Computed values

ordered Ga0.25Al0.75As (P-43m), V(As) / r²SCAN with HSE06 band edges (remark: further charges may be stable) / zero-phonon line energy E_ZPL for capture of a hole by the defect with charge -1: 1.00 eV / dFC (hole capture, initial charge state -1): 0.41 eV / average phonon energy for hole capture in charge state -1: 22 meV / lower bound on the HR factor for hole capture at charge -1: 18.4 / classical energy barrier for hole capture by multiphonon emission at charge -1: 0.21 eV / luminescence peak if a centre of charge -1 captures a hole radiatively: 0.59 eV
Cu2CdSiSe3S (Cm), V on Cu's site / r²SCAN with HSE06 band edges / ZPL position for electron capture by a center of charge +2: 1.27 eV / Franck–Condon relaxation energy on electron trapping by the +2 charge state: 0.23 eV / mean phonon energy of the q → q − 1 electron-capture transition with q = +2: 28 meV / lower-bound estimate of the Huang–Rhys parameter S for electron trapping in charge state +2: 8.0 / classical barrier height Eb for radiationless electron capture at defect charge +2: 1.22 eV / peak emission energy Eem for electron capture at charge +2 (if radiative): 1.05 eV
alpha-Bi2O3 (P21/c), interstitial Bi / r²SCAN with HSE06 band edges / zero-phonon line energy E_ZPL for capture of a hole by the defect with charge +2: 1.92 eV / dFC (hole capture, initial charge state +2): 0.72 eV / luminescence peak if a centre of charge +2 captures a hole radiatively: 1.21 eV / spectral width of the emission at T = 300 K (h⁺ capture, initial q = +2): 0.48 eV
ordered CaGe0.5Si0.5N2 (I-4), V(N) / r²SCAN with HSE06 band edges (remark: further charges may be stable) / zero-phonon line energy E_ZPL for capture of a hole by the defect with charge 0: 3.14 eV / dFC (hole capture, initial charge state 0): 1.08 eV / average phonon energy for hole capture in charge state 0: 52 meV / classical energy barrier for hole capture by multiphonon emission at charge 0: 0.99 eV / luminescence peak if a centre of charge 0 captures a hole radiatively: 2.06 eV / spectral width of the emission at T = 300 K (h⁺ capture, initial q = 0): 0.64 eV
C9H5N3 (P2_1/c), V(N), 4e (0.38, 0.04, 0.66) / r²SCAN+rVV10 with HSE06 band edges / zero-phonon line energy E_ZPL for capture of a hole by the defect with charge -1: 2.14 eV / dFC (hole capture, initial charge state -1): 0.23 eV / average phonon energy for hole capture in charge state -1: 108 meV / classical energy barrier for hole capture by multiphonon emission at charge -1: 3.96 eV / luminescence peak if a centre of charge -1 captures a hole radiatively: 1.91 eV / spectral width of the emission at T = 300 K (h⁺ capture, initial q = -1): 0.38 eV
ordered GeSe0.25S0.75 (P-1), S(i) / r²SCAN+rVV10 with HSE06 band edges (remark: further charges may be stable) / ZPL position for electron capture by a center of charge +1: 1.42 eV / Franck–Condon relaxation energy on electron trapping by the +1 charge state: 0.25 eV / peak emission energy Eem for electron capture at charge +1 (if radiative): 1.18 eV / PL FWHM (300 K, electron capture, initial charge +1): 0.28 eV
CaHfSiO5 (C2/c), V(O), 4e (0, 0.09, 0.25) / r²SCAN with HSE06 band edges (remark: further charges may be stable) / zero-phonon line energy E_ZPL for capture of a hole by the defect with charge +1: 4.01 eV / average phonon energy for hole capture in charge state +1: 58 meV / luminescence peak if a centre of charge +1 captures a hole radiatively: 2.64 eV
orthorhombic As2O5, Mn(As), on the 4a site, fractional coordinates 0.12, 0.03, 0.28 / r²SCAN with HSE06 band edges / ZPL position for electron capture by a center of charge +1: 2.40 eV / Franck–Condon relaxation energy on electron trapping by the +1 charge state: 0.83 eV / mean phonon energy of the q → q − 1 electron-capture transition with q = +1: 85 meV / lower-bound estimate of the Huang–Rhys parameter S for electron trapping in charge state +1: 9.7 / classical barrier height Eb for radiationless electron capture at defect charge +1: 0.75 eV / peak emission energy Eem for electron capture at charge +1 (if radiative): 1.58 eV
Cu2MgSiSe4 (Pmn21), N on Se's site, site 2a at 0 0.7 0.34 / r²SCAN with HSE06 band edges (remark: further charges may be stable) / ZPL position for electron capture by a center of charge 0: 1.64 eV / Franck–Condon relaxation energy on electron trapping by the 0 charge state: 0.14 eV / mean phonon energy of the q → q − 1 electron-capture transition with q = 0: 51 meV / classical barrier height Eb for radiationless electron capture at defect charge 0: 3.97 eV / peak emission energy Eem for electron capture at charge 0 (if radiative): 1.50 eV / PL FWHM (300 K, electron capture, initial charge 0): 0.23 eV
YAgTe2 (P-42_1m), F(Te) / r²SCAN+rVV10 with HSE06 band edges (remark: further charges may be stable) / zero-phonon line energy E_ZPL for capture of a hole by the defect with charge -1: 1.19 eV / dFC (hole capture, initial charge state -1): 0.38 eV / average phonon energy for hole capture in charge state -1: 18 meV / lower bound on the HR factor for hole capture at charge -1: 20.6 / classical energy barrier for hole capture by multiphonon emission at charge -1: 0.44 eV / luminescence peak if a centre of charge -1 captures a hole radiatively: 0.81 eV
Ba2BiSbO6 (C2/m), Sn(Bi) / r²SCAN with HSE06 band edges / zero-phonon line energy E_ZPL for capture of a hole by the defect with charge -1: 1.98 eV / dFC (hole capture, initial charge state -1): 0.78 eV / average phonon energy for hole capture in charge state -1: 56 meV / lower bound on the HR factor for hole capture at charge -1: 14.0 / classical energy barrier for hole capture by multiphonon emission at charge -1: 0.46 eV / luminescence peak if a centre of charge -1 captures a hole radiatively: 1.20 eV
ScVO2(SeO3)2 (P21/c), O vacancy, site 4e at 0.5 0.57 0.97 / r²SCAN with HSE06 band edges / zero-phonon line energy E_ZPL for capture of a hole by the defect with charge 0: 2.33 eV / dFC (hole capture, initial charge state 0): 0.95 eV / average phonon energy for hole capture in charge state 0: 59 meV / classical energy barrier for hole capture by multiphonon emission at charge 0: 0.50 eV / luminescence peak if a centre of charge 0 captures a hole radiatively: 1.38 eV / spectral width of the emission at T = 300 K (h⁺ capture, initial q = 0): 0.62 eV
sulvanite-type Cu3NbTe4, Te(i) / r²SCAN+rVV10 with HSE06 band edges (remark: further charges may be stable) / ZPL position for electron capture by a center of charge +1: 0.99 eV / Franck–Condon relaxation energy on electron trapping by the +1 charge state: 0.21 eV / mean phonon energy of the q → q − 1 electron-capture transition with q = +1: 11 meV / classical barrier height Eb for radiationless electron capture at defect charge +1: 0.73 eV / peak emission energy Eem for electron capture at charge +1 (if radiative): 0.78 eV / PL FWHM (300 K, electron capture, initial charge +1): 0.25 eV
BaMg2Sb2 (P-3m1), V(Sb) / r²SCAN+rVV10 with HSE06 band edges (remark: further charges may be stable) / ZPL position for electron capture by a center of charge +2: 1.18 eV / Franck–Condon relaxation energy on electron trapping by the +2 charge state: 0.34 eV / mean phonon energy of the q → q − 1 electron-capture transition with q = +2: 18 meV / lower-bound estimate of the Huang–Rhys parameter S for electron trapping in charge state +2: 18.4 / classical barrier height Eb for radiationless electron capture at defect charge +2: 0.53 eV / peak emission energy Eem for electron capture at charge +2 (if radiative): 0.84 eV
SiO2 (I-42d), Al(Si) / r²SCAN with HSE06 band edges (remark: further charges may be stable) / ZPL position for electron capture by a center of charge 0: 4.73 eV / Franck–Condon relaxation energy on electron trapping by the 0 charge state: 1.53 eV / mean phonon energy of the q → q − 1 electron-capture transition with q = 0: 84 meV / lower-bound estimate of the Huang–Rhys parameter S for electron trapping in charge state 0: 18.1 / classical barrier height Eb for radiationless electron capture at defect charge 0: 1.68 eV / peak emission energy Eem for electron capture at charge 0 (if radiative): 3.20 eV
La2GaN3 (C2/c), Zr on La's site, site 8f at 0.24 0.21 0.85 / r²SCAN with HSE06 band edges (remark: further charges may be stable) / zero-phonon line energy E_ZPL for capture of a hole by the defect with charge 0: 2.47 eV / dFC (hole capture, initial charge state 0): 0.38 eV / average phonon energy for hole capture in charge state 0: 49 meV / lower bound on the HR factor for hole capture at charge 0: 7.8 / classical energy barrier for hole capture by multiphonon emission at charge 0: 2.90 eV / luminescence peak if a centre of charge 0 captures a hole radiatively: 2.09 eV
HfO2 (Pca2_1), Rh(Hf) / r²SCAN with HSE06 band edges (remark: further charges may be stable) / zero-phonon line energy E_ZPL for capture of a hole by the defect with charge -2: 3.65 eV / dFC (hole capture, initial charge state -2): 1.27 eV / average phonon energy for hole capture in charge state -2: 50 meV / lower bound on the HR factor for hole capture at charge -2: 25.4 / classical energy barrier for hole capture by multiphonon emission at charge -2: 1.11 eV / luminescence peak if a centre of charge -2 captures a hole radiatively: 2.38 eV
YSi3N5 (P212121), Zr on Y's site / r²SCAN with HSE06 band edges / zero-phonon line energy E_ZPL for capture of a hole by the defect with charge 0: 3.38 eV / dFC (hole capture, initial charge state 0): 0.63 eV / average phonon energy for hole capture in charge state 0: 70 meV / lower bound on the HR factor for hole capture at charge 0: 8.9 / classical energy barrier for hole capture by multiphonon emission at charge 0: 3.02 eV / luminescence peak if a centre of charge 0 captures a hole radiatively: 2.75 eV
β-Li3PO4 (Pmn2_1), Mn(Li), 4b site (0.25, 0.33, 0.5) / r²SCAN with HSE06 band edges (remark: further charges may be stable) / zero-phonon line energy E_ZPL for capture of a hole by the defect with charge -1: 6.08 eV / dFC (hole capture, initial charge state -1): 2.08 eV / luminescence peak if a centre of charge -1 captures a hole radiatively: 4.00 eV / spectral width of the emission at T = 300 K (h⁺ capture, initial q = -1): 0.91 eV
Bi6MgO8(SO4)2 (C2), N(O), 4c site (0.12, 0.68, 0.17) / r²SCAN with HSE06 band edges / ZPL position for electron capture by a center of charge 0: 2.93 eV / Franck–Condon relaxation energy on electron trapping by the 0 charge state: 1.21 eV / mean phonon energy of the q → q − 1 electron-capture transition with q = 0: 70 meV / lower-bound estimate of the Huang–Rhys parameter S for electron trapping in charge state 0: 17.3 / classical barrier height Eb for radiationless electron capture at defect charge 0: 0.61 eV / peak emission energy Eem for electron capture at charge 0 (if radiative): 1.72 eV
Ag2GaBSe4 (I-4), Ga(Ag), on the 2a site, fractional coordinates 0, 0, 0 / r²SCAN with HSE06 band edges (remark: further charges may be stable) / zero-phonon line energy E_ZPL for capture of a hole by the defect with charge +1: 1.04 eV / dFC (hole capture, initial charge state +1): 0.42 eV / average phonon energy for hole capture in charge state +1: 26 meV / lower bound on the HR factor for hole capture at charge +1: 16.5 / classical energy barrier for hole capture by multiphonon emission at charge +1: 0.23 eV / luminescence peak if a centre of charge +1 captures a hole radiatively: 0.62 eV
CaIn2O4 (Fd-3m), V(In) / r²SCAN with HSE06 band edges / ZPL position for electron capture by a center of charge -2: 1.23 eV / Franck–Condon relaxation energy on electron trapping by the -2 charge state: 1.10 eV / mean phonon energy of the q → q − 1 electron-capture transition with q = -2: 46 meV / lower-bound estimate of the Huang–Rhys parameter S for electron trapping in charge state -2: 23.9 / classical barrier height Eb for radiationless electron capture at defect charge -2: 0.00 eV
Bi2O2(SeO4) (Ccce), Sn on Bi's site / r²SCAN with HSE06 band edges (remark: further charges may be stable) / zero-phonon line energy E_ZPL for capture of a hole by the defect with charge -1: 2.20 eV / dFC (hole capture, initial charge state -1): 1.14 eV / average phonon energy for hole capture in charge state -1: 46 meV / lower bound on the HR factor for hole capture at charge -1: 25.0 / classical energy barrier for hole capture by multiphonon emission at charge -1: 0.25 eV / luminescence peak if a centre of charge -1 captures a hole radiatively: 1.06 eV
Li2W2O7 (P-1), Fe(Li), 2i site at (0.14, 0.5, 0.77) / r²SCAN with HSE06 band edges (remark: further charges may be stable) / ZPL position for electron capture by a center of charge +2: 2.56 eV / Franck–Condon relaxation energy on electron trapping by the +2 charge state: 0.76 eV / mean phonon energy of the q → q − 1 electron-capture transition with q = +2: 73 meV / classical barrier height Eb for radiationless electron capture at defect charge +2: 1.06 eV / peak emission energy Eem for electron capture at charge +2 (if radiative): 1.80 eV / PL FWHM (300 K, electron capture, initial charge +2): 0.59 eV
Li3AlN2 (Ia-3), N vacancy, site 8a at 0 0 0 / r²SCAN with HSE06 band edges / ZPL position for electron capture by a center of charge +2: 3.03 eV / mean phonon energy of the q → q − 1 electron-capture transition with q = +2: 69 meV / peak emission energy Eem for electron capture at charge +2 (if radiative): 2.36 eV
pabstite (BaSnSi3O9), Sb(Sn) / r²SCAN with HSE06 band edges / zero-phonon line energy E_ZPL for capture of a hole by the defect with charge -1: 4.21 eV / dFC (hole capture, initial charge state -1): 1.46 eV / average phonon energy for hole capture in charge state -1: 73 meV / lower bound on the HR factor for hole capture at charge -1: 20.0 / classical energy barrier for hole capture by multiphonon emission at charge -1: 1.29 eV / luminescence peak if a centre of charge -1 captures a hole radiatively: 2.75 eV
alpha-MoTe2, H(i) / r²SCAN+rVV10 with HSE06 band edges / zero-phonon line energy E_ZPL for capture of a hole by the defect with charge 0: 1.03 eV / spectral width of the emission at T = 300 K (h⁺ capture, initial q = 0): 0.23 eV
γ-Mg2GeO4, Ge(i) / r²SCAN with HSE06 band edges (remark: further charges may be stable) / ZPL position for electron capture by a center of charge +4: 2.87 eV / Franck–Condon relaxation energy on electron trapping by the +4 charge state: 1.55 eV / mean phonon energy of the q → q − 1 electron-capture transition with q = +4: 34 meV / classical barrier height Eb for radiationless electron capture at defect charge +4: 0.28 eV / peak emission energy Eem for electron capture at charge +4 (if radiative): 1.32 eV / PL FWHM (300 K, electron capture, initial charge +4): 0.71 eV
SmBO3 (P-1, no. 2), Mg dopant on a Sm site, crystallographic site 2i, (x, y, z) = (0.06, 0.35, 0.27) / r²SCAN with HSE06 band edges (remark: further charges may be stable) / ZPL position for electron capture by a center of charge 0: 5.36 eV / Franck–Condon relaxation energy on electron trapping by the 0 charge state: 1.36 eV / mean phonon energy of the q → q − 1 electron-capture transition with q = 0: 81 meV / lower-bound estimate of the Huang–Rhys parameter S for electron trapping in charge state 0: 16.8 / classical barrier height Eb for radiationless electron capture at defect charge 0: 2.93 eV / peak emission energy Eem for electron capture at charge 0 (if radiative): 3.99 eV
K2CdO2 (Pbcn), Cd vacancy / r²SCAN with HSE06 band edges / ZPL position for electron capture by a center of charge -1: 0.88 eV / Franck–Condon relaxation energy on electron trapping by the -1 charge state: 0.68 eV / mean phonon energy of the q → q − 1 electron-capture transition with q = -1: 41 meV / classical barrier height Eb for radiationless electron capture at defect charge -1: 0.01 eV
CdCON2H4Cl2 (P-1), V(Cl), 2i site at (0.29, 0.5, 0.68) / r²SCAN+rVV10 with HSE06 band edges / zero-phonon line energy E_ZPL for capture of a hole by the defect with charge -1: 2.94 eV / dFC (hole capture, initial charge state -1): 1.30 eV / average phonon energy for hole capture in charge state -1: 36 meV / classical energy barrier for hole capture by multiphonon emission at charge -1: 0.52 eV / luminescence peak if a centre of charge -1 captures a hole radiatively: 1.64 eV / spectral width of the emission at T = 300 K (h⁺ capture, initial q = -1): 0.66 eV
Al4SnSe7 (Pc), Al(Sn) / r²SCAN+rVV10 with HSE06 band edges / zero-phonon line energy E_ZPL for capture of a hole by the defect with charge -1: 2.14 eV / dFC (hole capture, initial charge state -1): 1.03 eV / average phonon energy for hole capture in charge state -1: 23 meV / lower bound on the HR factor for hole capture at charge -1: 44.6 / classical energy barrier for hole capture by multiphonon emission at charge -1: 0.30 eV / luminescence peak if a centre of charge -1 captures a hole radiatively: 1.11 eV